Simulation summary

| crystal | space group | method | result |
|---|---|---|---|
| Y2W2C3 | C2/m, No. 12 | r²SCAN | volume of the conventional unit cell 208.2 Å³; number of atoms in the cell 14; volume per atom 14.87 Å³ |
| W3Co2Cu3 | P-62m, No. 189 | GGA-PBEsol | cell volume 105.1 Å³; number of formula units Z 1; volume per atom 13.14 Å³ |